DFT results

formula & symmetry & method & result \\
\hline
w-InN & - & DFT-PBE & unit cell volume (4 atoms) 64.37 Å³; volume per atom 16.09 Å³ \\
Ni$_{20}$Sn$_{3}$B$_{6}$ & Fm$\bar{3}$m & DFT-r2SCAN & cell volume V 1184 Å³; number of formula units Z 4 \\
SrNi$_{3}$O$_{4}$ & Pm$\bar{3}$n & DFT-PBEsol & conventional cell volume 167.3 Å³; number of atoms in the cell 16 \\
Cd6Te5Se & P31m & DFT-PBE & unit cell volume (12 atoms) 421.5 Å³ \\
Li$_{4}$ScCrO$_{6}$ & C2 & r2SCAN+U & cell volume V (24 atoms) 212.9 Å³; volume per atom 8.870 Å³ \\
BaSrTi$_{2}$O$_{6}$ & Imm2 & DFT-PBEsol & volume of the conventional unit cell (20 atoms) 245.2 Å³ \\
Pd$_{3}$AuP$_{8}$ & R$\bar{3}$ & DFT-r2SCAN & conventional cell volume (hexagonal axes) 584.3 Å³; number of formula units Z 3 \\
Rh$_{3}$Ni$_{2}$Pt$_{2}$ & Cmcm & PET-OMat-S (machine-learned potential) & cell volume V 383.3 Å³; number of atoms in the cell 28 \\
CaLaAgS$_{3}$ & P2$_{1}$/m & DFT (LDA) & unit-cell volume 264.7 Å³; number of atoms in the cell 12 \\
Fe3PtPd2 & Pmmm & PET-OMat-S (machine-learned potential) & unit cell volume (6 atoms) 78.29 Å³ \\
IrSi$_{2}$ & P4/mbm & DFT-r2SCAN & cell volume (30 atoms) 450.9 Å³ \\
Ba$_{2}$GeTe$_{3}$ & P$\bar{3}$m1 & DFT-PBE & unit cell volume (Z = 2) 456.6 Å³; volume per atom 38.05 Å³ \\
AgCu$_{2}$Al & F$\bar{4}$3m & DFT-PBEsol & unit-cell volume 216.8 Å³; number of formula units Z 4 \\
hexagonal InGaO$_{3}$ & P6$_{3}$/mmc & DFT-r2SCAN & unit cell volume (Z = 2) 115.1 Å³ \\
CeAgSb$_{2}$ & P4/nmm & DFT-PBEsol & cell volume 192.7 Å³; number of atoms in the cell 8; volume per atom 24.08 Å³ \\
CuTaS$_{3}$ & Pnma & DFT-r2SCAN & volume of the conventional unit cell (20 atoms) 398.0 Å³ \\
Ag3Hf2F14 & P-1 & DFT-r2SCAN & volume of the unit cell (19 atoms) 280.6 Å³ \\
AgHg2GaS4 & Pmn21 & DFT-PBEsol & unit cell volume (Z = 2) 373.8 Å³ \\
LaSnO$_{2}$Br & Fmm2 & DFT-PBEsol & cell volume (Z = 12) 1150 Å³ \\
MgAuAg$_{3}$ & Cmcm & DFT-r2SCAN & unit cell volume (Z = 4) 346.5 Å³; volume per atom 17.32 Å³ \\
V$_{2}$Mo$_{3}$ & R$\bar{3}$m & DFT-r2SCAN & unit-cell volume (hexagonal axes) 219.0 Å³; number of formula units Z 3 \\
SrMgMo$_{4}$O$_{14}$ & P$\bar{1}$ & DFT-r2SCAN & unit cell volume (40 atoms) 617.6 Å³ \\
Cu$_{2}$CdGeSe$_{2}$Te$_{2}$ & P1 & PET-MAD-S 1.6 (machine-learned potential) & unit cell volume (Z = 1) 206.4 Å³ \\
YLuO$_{3}$ & P3m1 & DFT-r2SCAN & volume of the conventional unit cell 65.81 Å³; number of formula units Z 1 \\